| Crystal | Symmetry | Case | Method | Remark | Result |
|---|---|---|---|---|---|
| amorphous hafnium-silicon-oxygen (16.7 at.% Hf, 16.7 at.% Si and 66.7 at.% O) | - | Ge_Hf center | hybrid DFT (HSE06) | this method missed its lab check; a learned potential made the glass | standard deviation of the vertical -1 → 0 trap level above the valence band edge, taken over sites 0.42 eV; standard deviation of the vertical -1 → -2 trap level above the valence band edge, taken over sites 0.39 eV; standard deviation of the vertical -2 → -1 trap level above the valence band edge, taken over sites 0.68 eV |
| Ni3TiSb2(PO4)6 | R3 | - | r²SCAN+U | - | electron effective mass for density of states calculations 1.3 m_0; effective density of states at the conduction band edge at 300 K 3.6e+19 cm⁻³; spacing of the two lowest conduction bands in the spin channel of the CBM 1.33 eV; absolute energy difference between the majority- and minority-spin conduction band edges 0.04 eV; effective mass of a hole (m*h) 14 m_0; hole DOS mass mdh 12 m_0 |
| CoSO4·H2O | C2/c | - | r²SCAN+U | - | high-frequency edge of the phonon DOS 3450 cm⁻¹; ωLO,max at Γ 3448 cm⁻¹; average phonon frequency 756 cm⁻¹; Debye temperature θD from the average phonon frequency 1450 K; widest gap in the phonon density of states 1746 cm⁻¹; phonon zero-point energy EZP 140.5 meV per atom |
| SnPdSe₃ | C2/m, no. 12 | conduction electrons | HSE06 + spin-orbit coupling | - | Seebeck coefficient at 900 K and a carrier concentration of 1e+18 cm⁻³ -604 μV K⁻¹; Seebeck coefficient at 900 K and a carrier concentration of 1e+19 cm⁻³ -407 μV K⁻¹; Seebeck coefficient at 900 K and a carrier concentration of 1e+20 cm⁻³ -222 μV K⁻¹; Seebeck coefficient at 900 K and a carrier concentration of 1e+21 cm⁻³ -104 μV K⁻¹ |
| SnLa₂O₅ | Pbam, no. 55 | - | DFT (r2SCAN) | - | linear pressure coefficient of Eg 20.5 meV/GPa; calculated dE_g/d ln V -3.21 eV; calculated aV (lowest direct gap) -3.35 eV; bulk modulus (K) 156 GPa |
| Pb₃Fe₂Mn | Cmmm, no. 65 | - | DFT (r2SCAN) | - | near-Fermi-level density of states (DOS, window half-width ≈ 0.2 eV) 0.493 states/eV per atom; spin polarization near the Fermi level -10.53 %; highest spin magnetic moment among all atomic sites 3.779 μB |
| KPb2(CO3)2F | P63/mmc | - | r²SCAN+rVV10 | - | elastic constant C11 118 GPa; elastic constant C12 72.9 GPa; elastic constant C13 27.8 GPa; elastic constant C33 76.6 GPa; elastic constant C44 19.9 GPa |
| ordered Ba₀.₅Sr₀.₅AgGa₃ | Amm2, no. 38 | - | DFT (r2SCAN) | - | average bond length from Sr to its 16 closest atoms 3.481 Å |